{"formula": "rock-salt SrO", "sg": "Fm-3m", "expt.": "shear modulus 58.1 GPa (298 K), Young's modulus 143 GPa (cubic, polycrystal, 293 K), C11 170 GPa (rocksalt), C12 43.5 GPa (rock salt, single crystal)", "xc": "PBEsol", "orientationally averaged effective hole mass (harmonic average) [mₑ]": 0.819, "G_Hill [GPa]": 59.71, "Young's modulus (Voigt–Reuss–Hill average) [GPa]": 147.9, "elastic stiffness coefficient c11 [GPa]": 184.7, "elastic stiffness coefficient c12 [GPa]": 48.95}
{"formula": "BeZn₃SeTe₃", "sg": "Cm, monoclinic", "xc": "PBEsol", "orientationally averaged effective hole mass (harmonic average) [mₑ]": 0.295, "G_Hill [GPa]": 27.33, "Young's modulus (Voigt–Reuss–Hill average) [GPa]": 70.34, "ν_VRH": 0.287, "polycrystalline longitudinal sound velocity [km/s]": 4.062}
{"formula": "In₃AlP₃Sb", "sg": "Cm, monoclinic", "xc": "HLE16", "orientationally averaged effective hole mass (harmonic average) [mₑ]": 0.198}
{"formula": "Ag₃In₂GaO₆", "sg": "C2/m, monoclinic", "xc": "PBEsol+D3(BJ)", "remark": "doubtful", "orientationally averaged effective hole mass (harmonic average) [mₑ]": 0.866}
{"formula": "Cs₃TaO₄", "sg": "Imm2, orthorhombic", "xc": "r2SCAN", "remark": "doubtful", "orientationally averaged effective hole mass (harmonic average) [mₑ]": 4.633}
{"formula": "YBiIn₂O₆", "sg": "P6̄m2, hexagonal", "case": "2 + 2 superlattice", "xc": "PBEsol", "orientationally averaged effective hole mass (harmonic average) [mₑ]": 1.824}
{"formula": "SrCaHgP2", "sg": "Cmc21", "xc": "PBEsol", "orientationally averaged effective hole mass (harmonic average) [mₑ]": 0.210, "G_Hill [GPa]": 32.50, "Young's modulus (Voigt–Reuss–Hill average) [GPa]": 80.63, "ν_VRH": 0.241, "polycrystalline longitudinal sound velocity [km/s]": 4.196}
{"formula": "BePbN₂", "sg": "I4̄2d, tetragonal", "xc": "PBEsol", "remark": "doubtful: the gap is so narrow that the bands may be inverted", "orientationally averaged effective hole mass (harmonic average) [mₑ]": 0.127}
{"formula": "PbCdBr₂I₂", "sg": "C2/m, monoclinic", "case": "two-dimensional crystal, 1 layer", "xc": "HSE06+D3(BJ)", "remark": "doubtful", "orientationally averaged effective hole mass (harmonic average) [mₑ]": 0.805}
{"formula": "In₂ScN₃", "sg": "P3m1, trigonal", "xc": "r2SCAN", "orientationally averaged effective hole mass (harmonic average) [mₑ]": 0.495}
{"formula": "CsSnH2Br", "sg": "Cm", "xc": "PBEsol", "orientationally averaged effective hole mass (harmonic average) [mₑ]": 0.652}
{"formula": "Cs₃NbO₄", "sg": "I4̄2m, tetragonal", "xc": "LDA", "orientationally averaged effective hole mass (harmonic average) [mₑ]": 2.619}
{"formula": "AgCuAl₂Te₄", "sg": "I4̄2m, tetragonal", "xc": "LDA", "orientationally averaged effective hole mass (harmonic average) [mₑ]": 0.202, "G_Hill [GPa]": 22.25, "Young's modulus (Voigt–Reuss–Hill average) [GPa]": 59.36, "elastic stiffness coefficient c11 [GPa]": 78.25, "elastic stiffness coefficient c12 [GPa]": 51.13}
{"formula": "Ca₂CdO₃", "sg": "C2/m, monoclinic", "xc": "r2SCAN", "orientationally averaged effective hole mass (harmonic average) [mₑ]": 1.397, "E − E(Immm ordering) [meV/atom]": 1.129}
{"formula": "Al8C2S7O", "sg": "Cm", "case": "-1.5% biaxial strain in the (010) plane", "xc": "MS-PBEl", "orientationally averaged effective hole mass (harmonic average) [mₑ]": 1.325, "strain energy per atom [meV/atom]": 3.200, "average in-plane stress (σ_xx + σ_yy)/2 (tensile > 0) [GPa]": -1.748}
{"formula": "Tl₂PbF₂I₄", "sg": "I4/mmm, tetragonal", "xc": "r2SCAN", "remark": "doubtful", "orientationally averaged effective hole mass (harmonic average) [mₑ]": 0.945}
{"formula": "Cs₂SnCl₂At₂", "sg": "I4/mmm, tetragonal", "case": "at 0.5 GPa", "xc": "SCAN", "orientationally averaged effective hole mass (harmonic average) [mₑ]": 0.324}
{"formula": "Fr₂NiF₆", "sg": "Fm3̄m, cubic", "case": "+1.5% biaxial strain in the (001) plane", "xc": "HSE06", "remark": "doubtful", "orientationally averaged effective hole mass (harmonic average) [mₑ]": 2.835}
{"formula": "YSeI", "sg": "Pmmn, orthorhombic", "xc": "r²SCAN+D3(BJ)", "remark": "doubtful", "orientationally averaged effective hole mass (harmonic average) [mₑ]": 0.861}
{"formula": "PdGa₂F₆", "sg": "Fm3̄m, cubic", "xc": "r2SCAN", "orientationally averaged effective hole mass (harmonic average) [mₑ]": 1.898}
{"formula": "Zn₂SnSiAsP₃", "sg": "P1, triclinic", "xc": "r2SCAN", "orientationally averaged effective hole mass (harmonic average) [mₑ]": 0.234, "Γ-point frequency of the computational cell's topmost phonon branch [cm^-1]": 455.5, "mixing energy relative to Zn₂SnSiAs₄ and Zn₂SnSiP₄ in the I4̄ structure [meV/atom]": 3.385}
{"formula": "Sr2NBr", "sg": "R3m", "xc": "GLLB-SC", "remark": "doubtful", "orientationally averaged effective hole mass (harmonic average) [mₑ]": 4.262}
{"formula": "Rb₂TiClBr₅", "sg": "I4mm, tetragonal", "xc": "PBEsol", "remark": "doubtful", "orientationally averaged effective hole mass (harmonic average) [mₑ]": 1.035}
{"formula": "Pb₆S₅Te", "sg": "P2/m, monoclinic", "xc": "r2SCAN", "remark": "doubtful", "orientationally averaged effective hole mass (harmonic average) [mₑ]": 0.137}
{"formula": "BaSr₂CaS₄", "sg": "Cmmm, orthorhombic", "xc": "MS0", "orientationally averaged effective hole mass (harmonic average) [mₑ]": 0.609, "mixing energy relative to Sr₃CaS₄ and Ba₃CaS₄ in the Cmmm structure [meV/atom]": -2.410}
{"formula": "In₄GaAsP₄", "sg": "Imm2, orthorhombic", "xc": "r2SCAN", "orientationally averaged effective hole mass (harmonic average) [mₑ]": 0.166}
{"formula": "C₄H₂₀B₄Cl₂N₂O₆", "sg": "P1̄, triclinic", "xc": "HSE06+D3", "remark": "doubtful", "orientationally averaged effective hole mass (harmonic average) [mₑ]": 5.747}
{"formula": "InGaSe₂", "sg": "P2₁/m, monoclinic", "xc": "r2SCAN", "orientationally averaged effective hole mass (harmonic average) [mₑ]": 0.634, "Γ-point frequency of the computational cell's topmost phonon branch [cm^-1]": 310.2}
{"formula": "CdZn2S3", "sg": "I-4m2", "xc": "r2SCAN", "orientationally averaged effective hole mass (harmonic average) [mₑ]": 0.401}
{"formula": "CdSnGeO₂Br₂", "sg": "Cm, monoclinic", "xc": "LDA", "orientationally averaged effective hole mass (harmonic average) [mₑ]": 0.988, "Γ-point frequency of the computational cell's topmost phonon branch [cm^-1]": 492.3}
{"formula": "Rb₂AuCl", "sg": "P4/mmm, tetragonal", "xc": "PBEsol", "orientationally averaged effective hole mass (harmonic average) [mₑ]": 0.364, "G_Hill [GPa]": 10.74, "Young's modulus (Voigt–Reuss–Hill average) [GPa]": 26.88, "elastic stiffness coefficient c11 [GPa]": 31.85, "elastic stiffness coefficient c12 [GPa]": 9.81}
{"formula": "GaPSe₄", "sg": "P4̄2c, tetragonal", "xc": "GLLB-SC", "orientationally averaged effective hole mass (harmonic average) [mₑ]": 1.106}